Simulation summary

| Crystal | Symmetry | Case | Method | Remark | Result |
|---|---|---|---|---|---|
| HgNi$_{2}$Br$_{6}$ | P-31m | - | r2SCAN+U+rVV10 | - | heat of formation -0.60 eV atom⁻¹ |
| CaPt$_{2}$Al$_{2}$ | I4/mmm | - | r²SCAN | - | Bader volume averaged over Ca sites 13.4 Å^3; Bader volume averaged over Pt sites 33.4 Å^3; Bader volume averaged over Al sites 6.6 Å^3 |
| AgAu$_{5}$Sb | P4/mmm | - | r²SCAN | metallic, and in good metals electrons carry most of the heat | B/G ratio 6.03; P-wave velocity V$_{P}$ 3.05 km s⁻¹; v$_{t}$ 1.12 km s⁻¹; mean acoustic wave velocity 1.28 km s⁻¹; Θ$_{D}$ 141 K; minimal lattice thermal conductivity (k$_{min}$) 0.41 W m⁻¹ K⁻¹ |
| Mg$_{2}$PdSi | R3m | - | r²SCAN | - | colour parameter L* 71; a* 4; b* value -5; CIELAB chroma 7 |
| Zr$_{4}$GeTe$_{4}$ | C2/m | - | r2SCAN+rVV10 | - | mean Bader effective charge Q$_{B}$ of Zr 1.57 e; mean Bader effective charge Q$_{B}$ of Ge -1.97 e; mean Bader effective charge Q$_{B}$ of Te -1.07 e |
| ordered La$_{2}$GeSe$_{0.5}$S$_{0.5}$ | P2/m | - | r2SCAN+rVV10 | - | C44 49.2 GPa; C55 52.0 GPa; C66 39.7 GPa; C15 -19.4 GPa; C25 16.2 GPa; C35 1.1 GPa |
| PdZn2Al | P4/mmm | - | r²SCAN | - | per-atom electron population of the occupied Pd(4d) states 9.5; mean energy of the filled palladium 4d states measured from the Fermi level -4.07 eV; per-atom electron population of the occupied Zn(3d) states 10; mean energy of the filled zinc 3d states measured from the Fermi level -8.08 eV; per-atom electron population of the occupied Al(3p) states 3.0; mean energy of the filled aluminum 3p states measured from the Fermi level -4.12 eV |
| YTa(PO$_{4}$)$_{2}$(SO$_{4}$) | Cc | - | r²SCAN | - | cohesive energy per atom with spin-orbit coupling (SOC) 5.85 eV atom⁻¹ |
| Ag$_{4}$HgSi$_{2}$S$_{7}$ | Cc | - | r²SCAN | - | calculated E$_{g}$ (direct) 1.61 eV; calculated band gap in the presence of spin-orbit coupling 1.33 eV |
| ordered CdS$_{0.75}$Se$_{0.125}$Te$_{0.125}$ | R3m | +2% uniaxial strain along [0001] | PET-OMAD-S (machine-learned potential) | - | total energy per atom referenced to zero strain 2.131 meV atom⁻¹; σ$_{uniaxial}$ (tensile > 0) 1.315 GPa |
| SrCu2Zn5 | Immm | - | r²SCAN | - | bandwidth of hyperbolic dispersion 0.00 eV; absorptive part ε$_{2}$ of the interband dielectric function averaged from 800 to 2500 nm 52 |
| HfAu$_{6}$Zn$_{5}$ | P2/m | - | r²SCAN | - | free-carrier plasma frequency 5.48 eV; root-mean-square Fermi velocity 8.54 ×10⁵ m/s; ρ·λ 14.7 ×10⁻¹⁶ Ω m²; ħω_p,min 4.29 eV; maximum plasma energy ħω_p 6.03 eV; figure of merit ρλ along the optimal transport axis 12.0 ×10⁻¹⁶ Ω m² |
| Nb$_{3}$OBr$_{7}$ | P3m1 | - | r2SCAN+rVV10 shifted to the HSE06 gap | - | static index of refraction (electronic only) 2.63; ε$_{inf}$ 6.90; refractive index n (λ = 589 nm) 2.51; Δn(λ → ∞) 0.510; optical anisotropy Δn (589 nm) 0.279; absorption threshold for vertical transitions at α = 1 μm⁻¹ 1.55 eV |
| TaVO$_{5}$ | Pnma | hole transport | HSE06 with spin–orbit coupling | - | Seebeck coefficient (1e+18 cm⁻³ doping, 900 K) 778 μV K⁻¹; Seebeck coefficient (1e+19 cm⁻³ doping, 900 K) 580 μV K⁻¹; Seebeck coefficient (1e+20 cm⁻³ doping, 900 K) 382 μV K⁻¹; Seebeck coefficient (1e+21 cm⁻³ doping, 900 K) 184 μV K⁻¹ |
| V$_{6}$InSi | Pm-3 | - | r²SCAN | - | Im ε$_{inter}$ at ħω = 0.5 eV 95; Im ε$_{inter}$ at ħω = 0.75 eV 63; Im ε$_{inter}$ at ħω = 1 eV 48; Im ε$_{inter}$ at ħω = 1.25 eV 39; Im ε$_{inter}$ at ħω = 1.5 eV 31; Im ε$_{inter}$ at ħω = 2 eV 27 |
| Fe$_{2}$O(NO$_{3}$)$_{4}$ | Fdd2 | (010) face | r2SCAN+U+rVV10 | - | E$_{surf}$ 0.26 J m⁻² |